* cubic In₃Mg (Pm3̄m, #221): vdW-DF-cx conventional cell volume 98.32 Å³, number of formula units Z 1
* monoclinic CrSrO₄ (P2₁/c, #14): GGA-PBE cell volume (Z = 4) 358.6 Å³
* monoclinic CsSbS₂ (P2₁/c, #14): optB86b-vdW unit cell volume 513.0 Å³, number of formula units Z 4, volume per atom 32.06 Å³
* orthorhombic TaSb₂PO₁₀ (Amm2, #38): GGA-PBEsol volume of the conventional unit cell 411.7 Å³, number of atoms in the cell 28, volume per atom 14.70 Å³
* rhombohedral Np₃SrAs₃ (R3c, #161): GGA-PBE volume of the conventional unit cell (hexagonal axes, 42 atoms) 1058 Å³
* rhombohedral Fe₂CaB₂O₇ (R3̄c, #167): PBE+U cell volume V (hexagonal axes) 1051 Å³, number of formula units Z 6, volume per atom 14.60 Å³
* monoclinic PtNiGd₂O₆ (P2₁/c, #14): r²SCAN cell volume V 233.4 Å³, number of formula units Z 2, volume per atom 11.67 Å³
* ZrTe (Fm-3m): DFT-LDA unit cell volume 189.3 Å³, number of atoms in the cell 8, volume per atom 23.67 Å³
* hexagonal V₄N₂PAs (P6̄m2, #187): GGA-PBEsol cell volume (8 atoms) 88.13 Å³
* Mo2CuAl5 (P4/mmm): r²SCAN unit-cell volume 115.8 Å³, number of atoms in the cell 8, volume per atom 14.47 Å³
* hexagonal CuTi (P6̄m2, #187): EAM (force field) (remark: doubtful: it relaxed to a cell whose proportions differ from the given one's by over 8%) unit cell volume 30.13 Å³, number of formula units Z 1
* rhombohedral AlGaSc₂O₆ (R3, #146): WC unit cell volume (hexagonal axes) 307.9 Å³, number of formula units Z 3